| Formula | Space group | Theory | Absorption cross section per particle volume (C_abs/V) for a small sphere immersed in water, 400 to 700 nm [μm²/μm³] | Absorption cross section per particle volume (C_abs/V) for a small sphere immersed in water, 700 to 1350 nm [μm²/μm³] |
|---|---|---|---|---|
| Sc₃Mg₂Ag₄ | P3̄m1, No. 164 | r2SCAN meta-GGA | 26 | 6.0 |